DFT results

C16H12I2MnN8 (C2/c, no. 15)
functional: r2SCAN+rVV10
magnetic moment: 0.13 μB/atom

HfZr3Co4 (Pmmm, no. 47)
functional: LDA
remark: doubtful
magnetic moment: 0.00 μB/atom

La2NiGeO6 (C2/m, no. 12)
functional: r2SCAN+U
magnetic moment: 0.00 μB/atom

MnRh5In4 (P4/mmm, no. 123)
functional: HSE03
magnetic moment: 0.49 μB/atom

TaSiS (P4/nmm)
functional: r2SCAN
magnetic moment: 0.00 μB/atom

NaCr3Te3 (P63/m)
functional: r2SCAN
magnetic moment: 0.00 μB/atom

Y2Fe2Rh2IrB4 (Fmmm, no. 69)
functional: r2SCAN
magnetic moment: 0.00 μB/atom

TaMoCo4 (F-43m)
functional: r2SCAN
magnetic moment: 1.27 μB/atom